Y2Mo4O15 (P2_1/c, no. 14), N_O defect, Wyckoff 4e, fractional coordinates (0.26, 0.64, 0.38), defect formation energy minimized over allowed chemical potentials
functional: r²SCAN with HSE06 band edges
remark: further charges may be stable
formation energy with Fermi level at valence band top (charge +2): 0.12 eV
formation energy with Fermi level at valence band top (charge +1): 2.27 eV
formation energy with Fermi level at valence band top (charge 0): 4.28 eV
formation energy with Fermi level at valence band top (charge -1): 6.76 eV

ordered MgSiAs0.5P1.5 (C2, no. 5), C_As defect, growth conditions most conducive to defect formation
functional: r²SCAN with HSE06 band edges
remark: further charges may be stable
formation energy with Fermi level at valence band top (charge -1): 3.35 eV

LaYTe3 (Cmcm, no. 63), Mg_La defect, growth conditions most conducive to defect formation
functional: r²SCAN+rVV10 with HSE06 band edges
formation energy with Fermi level at valence band top (charge +1): 1.86 eV
formation energy with Fermi level at valence band top (charge 0): 1.16 eV
formation energy with Fermi level at valence band top (charge -1): 1.18 eV

Zn8Se7S (F-43m), Se on Zn's site, site 16e at 0.62 0.62 0.62, in the growth that favours it most
functional: r²SCAN with HSE06 band edges
remark: further charges may be stable
formation energy with Fermi level at valence band top (charge +2): 1.12 eV
formation energy with Fermi level at valence band top (charge +1): 1.19 eV
formation energy with Fermi level at valence band top (charge 0): 1.67 eV
formation energy with Fermi level at valence band top (charge -1): 3.56 eV
formation energy with Fermi level at valence band top (charge -2): 5.34 eV

Ca5Bi3F (I4/mcm, no. 140), Ca_i defect, growth conditions most conducive to defect formation
functional: r²SCAN+rVV10 with HSE06 band edges
remark: further charges may be stable
formation energy with Fermi level at valence band top (charge +2): 3.15 eV
formation energy with Fermi level at valence band top (charge +1): 2.97 eV

SbO(AsO4) (P2_12_12_1, no. 19), V_Sb defect, growth conditions most conducive to defect formation
functional: r²SCAN with HSE06 band edges
formation energy with Fermi level at valence band top (charge -4): 22.05 eV
formation energy with Fermi level at valence band top (charge -5): 26.53 eV

calcium ferrite-type SrIn2O4, F_O defect, 4c site (0.48, 0.25, 0.28), most favorable growth conditions for this defect
functional: r²SCAN with HSE06 band edges
remark: further charges may be stable
formation energy with Fermi level at valence band top (charge +1): -2.16 eV
formation energy with Fermi level at valence band top (charge 0): 1.28 eV

Rb2ZnH4 (Pnma), In on Zn's site, in equilibrium with the phases into which the crystal would decompose
functional: r²SCAN with HSE06 band edges
formation energy with Fermi level at valence band top (charge +1): -1.42 eV
formation energy with Fermi level at valence band top (charge 0): 2.38 eV
formation energy with Fermi level at valence band top (charge -1): 6.26 eV

tungstenite (WS2) (P6_3/mmc, no. 194), Sb_S defect, growth conditions most conducive to defect formation
functional: r²SCAN+rVV10 with HSE06 band edges
formation energy with Fermi level at valence band top (charge 0): 1.68 eV
formation energy with Fermi level at valence band top (charge -1): 1.77 eV

Ca2P2S6 (P21/c), N on S's site, site 4e at 0.08 0.19 0.93, in the growth that favours it most
functional: r²SCAN with HSE06 band edges
formation energy with Fermi level at valence band top (charge +1): 1.80 eV
formation energy with Fermi level at valence band top (charge 0): 2.58 eV
formation energy with Fermi level at valence band top (charge -1): 3.72 eV

HfSnS3 (Pnma, no. 62), F_S defect, 4c site (0.17, 0.25, 0.49), most favorable growth conditions for this defect
functional: r²SCAN+rVV10 with HSE06 band edges
formation energy with Fermi level at valence band top (charge +1): -0.17 eV
formation energy with Fermi level at valence band top (charge 0): 1.48 eV
formation energy with Fermi level at valence band top (charge -1): 3.58 eV

wurtzite-derived MgGeN2, H_i defect, growth conditions most conducive to defect formation
functional: r²SCAN with HSE06 band edges
formation energy with Fermi level at valence band top (charge +1): -0.67 eV
formation energy with Fermi level at valence band top (charge -1): 5.82 eV

Ca3Ge4 (P63/m), Ga on Ge's site, site 6h at 0.37 0.06 0.25, in the growth that favours it most
functional: r²SCAN with HSE06 band edges
formation energy with Fermi level at valence band top (charge +1): 0.50 eV
formation energy with Fermi level at valence band top (charge 0): 0.40 eV
formation energy with Fermi level at valence band top (charge -1): 0.73 eV

ordered CdTe0.5Se0.5 (P-4m2, no. 115), F_Se defect, growth conditions most conducive to defect formation
functional: r²SCAN+rVV10 with HSE06 band edges
formation energy with Fermi level at valence band top (charge +1): 0.20 eV
formation energy with Fermi level at valence band top (charge -1): 2.67 eV

MgB12C2 (Imma), C vacancy, in the growth that favours it most
functional: r²SCAN with HSE06 band edges
remark: further charges may be stable
formation energy with Fermi level at valence band top (charge +1): 2.34 eV
formation energy with Fermi level at valence band top (charge 0): 3.23 eV
formation energy with Fermi level at valence band top (charge -1): 4.87 eV
formation energy with Fermi level at valence band top (charge -2): 7.22 eV
formation energy with Fermi level at valence band top (charge -3): 10.87 eV

zincite (zinc oxide), B-on-Zn substitution, in the growth limit that most favours this defect
functional: r²SCAN with HSE06 band edges
remark: further charges may be stable
formation energy with Fermi level at valence band top (charge +1): -1.51 eV
formation energy with Fermi level at valence band top (charge 0): 0.98 eV

Ba2AsSe3Br (Pnma), O on Br's site, in the growth that favours it most
functional: r²SCAN+rVV10 with HSE06 band edges
remark: further charges may be stable
formation energy with Fermi level at valence band top (charge +1): 3.40 eV
formation energy with Fermi level at valence band top (charge 0): 2.62 eV
formation energy with Fermi level at valence band top (charge -1): 3.09 eV

Zn2GeSiN4 (I-4), interstitial H, in the growth that favours it most
functional: r²SCAN with HSE06 band edges
formation energy with Fermi level at valence band top (charge +1): -0.48 eV
formation energy with Fermi level at valence band top (charge -1): 6.12 eV

K2SrP4O12 (I-4, no. 82), K_Sr defect, growth conditions most conducive to defect formation
functional: r²SCAN with HSE06 band edges
remark: further charges may be stable
formation energy with Fermi level at valence band top (charge 0): 1.07 eV
formation energy with Fermi level at valence band top (charge -1): 3.10 eV

Sn2TeSe6 (C2/m, no. 12), Se_Sn defect, growth conditions most conducive to defect formation
functional: r²SCAN+rVV10 with HSE06 band edges
remark: further charges may be stable
formation energy with Fermi level at valence band top (charge 0): 0.62 eV

GaAlO3 (R32, no. 155), Si_Al defect, growth conditions most conducive to defect formation
functional: r²SCAN with HSE06 band edges
formation energy with Fermi level at valence band top (charge +1): -2.66 eV
formation energy with Fermi level at valence band top (charge 0): 3.33 eV
formation energy with Fermi level at valence band top (charge -1): 10.11 eV

Ti3GeO8 (C222), Cl on O's site, site 8l at 0.25 0.46 0.75, in the growth that favours it most
functional: r²SCAN with HSE06 band edges
remark: further charges may be stable
formation energy with Fermi level at valence band top (charge 0): 2.83 eV

AgIn5Se8 (P-42m, no. 111), In_Ag defect, growth conditions most conducive to defect formation
functional: r²SCAN+rVV10 with HSE06 band edges
remark: further charges may be stable
formation energy with Fermi level at valence band top (charge +2): -1.64 eV
formation energy with Fermi level at valence band top (charge +1): -0.52 eV
formation energy with Fermi level at valence band top (charge 0): 0.65 eV

CuAlS2 (P-4m2), interstitial Al, in the growth that favours it most
functional: r²SCAN with HSE06 band edges
formation energy with Fermi level at valence band top (charge +1): 3.27 eV
formation energy with Fermi level at valence band top (charge 0): 5.45 eV
formation energy with Fermi level at valence band top (charge -1): 8.00 eV
formation energy with Fermi level at valence band top (charge -2): 10.99 eV